First-principles data

r2SCAN run on SrPd2Si2 [P4/nmm] finished: Pd–Si nearest-neighbor distance = 2.47 Å, Sr–Pd nearest-neighbor distance = 3.27 Å
PET-MAD-S 1.6 (machine-learned potential) run on V2Mo [P-3m1] finished: lowest zone-centre optic mode frequency (negative when imaginary) = 193.7 1/cm
r²SCAN+rVV10 run on V2P4S13 [P-1] finished: exfoliation energy normalised by in-plane area = 11.9 meV/Å²
HSE06 run on Ca2Ge3O8 [C2/m] finished: calculated lowest direct bandgap = 5.45 eV, calculated energy gap including spin-orbit interaction = 5.12 eV
AM05 run on Nb2CAs MAX phase finished: isotropic shear modulus = 129 GPa, E (polycrystalline average) = 324 GPa, isotropic Poisson's ratio = 0.259, elastic modulus C11 = 355 GPa, elastic modulus C12 = 116 GPa, elastic modulus C13 = 183 GPa
PBEsol run on BaCe2Se3 [P-3m1] finished: theoretical density = 6.497 g/cm^3, average nearest-neighbor distance = 2.993 Å, lattice constant a = 4.243 Å, c-axis length = 10.73 Å, average distance from the Ce site to its 6 nearest neighbors = 2.956 Å
PET-MAD-S 1.6+D3(BJ) (machine-learned potential) run on FrRbAg2TeSe [C2/m] finished: modulus of rigidity (Hill average) = 14.02 GPa, VRH-averaged elastic modulus E = 36.00 GPa, highest Γ-point phonon frequency of the simulation cell = 160.5 1/cm, mixing enthalpy with respect to P-3m1 FrRbAg2Te2 and P-3m1 FrRbAg2Se2 = 6.294 meV per atom, ν_VRH = 0.284, polycrystalline longitudinal sound velocity = 2.772 km/s
r²SCAN+rVV10 run on C4H14Cl4HgN2 [P21/c] finished: EFG Vzz (N) = 1.36 ×10²¹ V/m², EFG asymmetry parameter η at the N site = 0.33, modulus of the nitrogen nuclear quadrupole coupling e²Qq/h = 0.673 MHz, frequency of the uppermost N NQR line = 0.560 MHz